Computed values

We ran DFT (r2SCAN) on La5AuIn2 (space group Pbam) and found that its ρλ along the worst axis is 38.3 ×10⁻¹⁶ Ω m².
When ScGaO3 (space group R-3) is calculated with DFT (r2SCAN), the average volume per atom is 11 Å3/atom.
We ran DFT (r2SCAN) on Ba4Sn2F (space group I4/mmm) and found that its unscreened free-carrier plasma energy ħω_p is 2.09 eV, its unscreened plasma energy (minimum over polarisation directions) is 1.61 eV, its first (lowest) plasmon energy is 0.99 eV, its extent of the optically clear region above the plasmon energy is 0.00 eV, its opaque-surface solar absorptance α_sol is 63 % and its daylight transmittance of a 10 nm film is 46 %.
We ran r2SCAN+rVV10 on Sc3In3ZrSe8 (space group R-3m) (at 300 K) and found that its κ_lat is 0.92 W/mK, its lattice contribution to thermal conductivity in the isotopically pure limit is 0.93 W/mK, its lattice thermal conductivity of a polycrystal with 100 nm grains is 0.83 W/mK, its lattice thermal diffusivity is 0.61 mm²/s, its volumetric specific heat at constant volume is 1.52 MJ/(m³ K) and its C_v-weighted anharmonic phonon linewidth as % of frequency is 5.3.
We ran r2SCAN+rVV10 on Ga4SbAs3 (space group P-43m) (at 600 K) and found that its ω at 50% κ_ph accumulation is 50 cm^-1 and its ω at 90% κ_ph accumulation is 118 cm^-1.
We ran DFT (r2SCAN) on IrCdTlH6 (space group P312) and found that its 5d orbital population per Ir atom (occupied states) is 8.1, its centroid of the occupied Ir 5d PDOS (E_VBM = 0) is -1.84 eV, its 4d orbital population per Cd atom (occupied states) is 10, its centroid of the occupied Cd 4d PDOS (E_VBM = 0) is -7.40 eV, its 6s orbital population per Tl atom (occupied states) is 1.9 and its centroid of the occupied Tl 6s PDOS (E_VBM = 0) is -3.86 eV.
We ran r2SCAN with spin–orbit coupling on orthorhombic CaPbO3 and found that its energy separation of the spin-split valence bands is 0.00 meV, its spin-splitting parameter α of the valence band is 0.00 eV Å, its energy separation of the spin-split conduction bands is 0.00 meV and its spin-splitting parameter α of the conduction band is 0.00 eV Å.
We ran r2SCAN+rVV10 on VS2 (space group P6_3mc) and found that its μ_0M is 0.22 T and its degree of spin polarisation at the Fermi energy is 73 %.
When conduction electrons in Sr2C3 (space group Fdd2) is calculated with HSE06 with spin–orbit coupling, the maximum PF/τ at 300 K is 17 ×10¹⁰ W/(m K² s), the maximum PF/τ at 600 K is 33 ×10¹⁰ W/(m K² s) and the maximum PF/τ at 900 K is 48 ×10¹⁰ W/(m K² s).
When TlBCl4 (space group P-42_1c) is calculated with r2SCAN+rVV10, the valence-band hole effective mass within the ab plane is 1.3 m_0 and the m*_h,∥c is 4.3 m_0.
When Rb3Np3SnSe8 (space group P2/m) is calculated with hybrid DFT (HSE06), the calculated energy band gap is 0.0 eV.
We ran DFT (r2SCAN) on W3Fe7Si2 (space group P3m1) and found that its bulk modulus is 220 GPa.